First-principles data

When SnFe<sub>2</sub>Cl<sub>8</sub> (space group C2/m) is calculated with r2SCAN+U+rVV10, the cell volume V (22 atoms) is 613.8 Å³.

When AlGaInP<sub>3</sub> (space group P3m1) is calculated with LDA, the unit-cell volume (Z = 1) is 128.9 Å³.

We ran r2SCAN on Al<sub>2</sub>Pt<sub>2</sub>Ir<sub>3</sub>Zr<sub>2</sub>RbAs<sub>2</sub> (space group P-3m1) and found that its volume of the unit cell (Z = 1) is 228.2 Å³ and its volume per atom is 19.02 Å³.

We ran r2SCAN on AlNb<sub>5</sub>HfN<sub>7</sub> (space group I4mm) and found that its unit cell volume is 295.6 Å³ and its number of atoms in the cell is 28.

When W<sub>2</sub>AlAgO<sub>8</sub> (space group C2/c) is calculated with PET-MAD-S 1.6 (machine-learned potential), the unit cell volume (Z = 4) is 537.8 Å³ and the volume per atom is 11.20 Å³.

When Rh<sub>2</sub>YLa (space group Pm) is calculated with MACE-MPA-0 (machine-learned potential), the cell volume is 91.27 Å³ and the number of atoms in the cell is 4.

When SnAu<sub>2</sub>CdS<sub>4</sub> (space group C2/c) is calculated with HSEsol, the conventional cell volume is 740.8 Å³ and the number of formula units Z is 4.

We ran PBEsol on GaNi<sub>2</sub>Cu<sub>2</sub>Zr (space group Imm2) and found that its volume of the unit cell (12 atoms) is 156.2 Å³ and its volume per atom is 13.01 Å³.

We ran r2SCAN+U on MoO<sub>5</sub>Se (space group P2<sub>1</sub>/c) and found that its unit-cell volume (28 atoms) is 415.2 Å³.

We ran r2SCAN+rVV10 on Zr<sub>3</sub>Ba<sub>4</sub>O<sub>10</sub> (space group I4/mmm) and found that its volume of the unit cell (34 atoms) is 529.9 Å³.

We ran PBEsol on CdAgAu<sub>2</sub> (space group P4/mmm) and found that its unit-cell volume is 69.79 Å³ and its number of formula units Z is 1.

We ran PET-MAD-S 1.6 (machine-learned potential) on Fr2Rb6Te3Se (space group Fmm2) and found that its conventional cell volume is 2485 Å³ and its number of atoms in the cell is 48.

When HfPd2In (space group P4/mmm) is calculated with OFR2, the unit cell volume is 69.36 Å³ and the number of atoms in the cell is 4.

We ran OFR2 on FeLuNSe (space group P4/mmm) (remark: not the ground state) and found that its cell volume V (Z = 1) is 62.27 Å³ and its volume per atom is 15.57 Å³.

We ran LDA on B2 InY and found that its unit cell volume is 48.91 Å³, its number of formula units Z is 1 and its volume per atom is 24.45 Å³.

We ran PBE on BiCuLi<sub>2</sub> (space group Fm-3m) and found that its volume of the unit cell (16 atoms) is 278.5 Å³.

When Zr<sub>2</sub>MgN (space group C2/m) is calculated with PBEsol, the unit-cell volume is 140.8 Å³ and the number of formula units Z is 2.

We ran rev-vdW-DF2 on TiHf<sub>2</sub>SSe<sub>5</sub> (space group P3m1) and found that its unit cell volume is 209.7 Å³ and its number of formula units Z is 1.

When AgIn3As2Te2 (space group P-4m2) is calculated with SCAN+rVV10, the unit cell volume is 243.4 Å³ and the number of atoms in the cell is 8.

We ran rev-vdW-DF2 on monoclinic Zr4SSeTe6 (space group Pm) and found that its conventional cell volume is 336.7 Å³ and its number of atoms in the cell is 12.

We ran r2SCAN on Zr<sub>5</sub>Si<sub>3</sub>B (space group P6<sub>3</sub>/mcm) and found that its unit cell volume (18 atoms) is 315.7 Å³.

When ZnSnSeTe (space group I-4m2) is calculated with PBEsol, the cell volume (Z = 4) is 396.4 Å³.

We ran HSE06 on MnCrCaP<sub>2</sub> (space group I-4m2) (remark: doubtful: it relaxed to a cell whose proportions differ from the given one's by over 8%) and found that its unit cell volume (Z = 2) is 177.8 Å³ and its volume per atom is 17.78 Å³.

We ran r2SCAN+U on Ba2FeWO6 (space group I4/mmm) and found that its unit cell volume is 272.6 Å³ and its number of atoms in the cell is 20.

We ran r2SCAN+U on SnW7Si16O48 (space group C2) and found that its unit cell volume (144 atoms) is 1774 Å³.

We ran r2SCAN on AgHgRu2O7 (space group Imma) and found that its volume of the conventional unit cell (44 atoms) is 523.6 Å³.

We ran MACE-MPA-0 (machine-learned potential) on Co<sub>3</sub>CrTe<sub>4</sub> (space group P-43m) and found that its unit cell volume is 176.5 Å³ and its number of formula units Z is 1.

We ran optB88-vdW on Z phase (CrTaN) and found that its unit cell volume is 66.56 Å³ and its number of formula units Z is 2.

When Mn2Pd8Ga (space group Immm) is calculated with r2SCAN, the volume of the conventional unit cell (Z = 2) is 334.0 Å³.

When LaScGa2 (space group Fm-3m) is calculated with r2SCAN, the volume of the unit cell (16 atoms) is 365.0 Å³.

When Cs4BeSb2 (space group R-3m) is calculated with BEEF-vdW, the cell volume V (hexagonal axes, Z = 3) is 1122 Å³.

We ran PET-MAD-S 1.6 (machine-learned potential) on Sr6SnSiNF (space group F-43m) and found that its volume of the unit cell (40 atoms) is 1104 Å³.